DFT results

compound  space group  theory  lowest optical vibration [cm⁻¹]
SrMn(CO3)2  P-31c  r2SCAN+U  74
Mo2 O8 Sc1 Zn3  P-1, No. 2  r2SCAN+U  81
pyrophanite (MnTiO3)  R-3  r2SCAN+U  164